DFT results

## Al$_{3}$CoLi$_{2}$ (P-3m1)
r2SCAN results
atomic volume: 12.8 Å³ per atom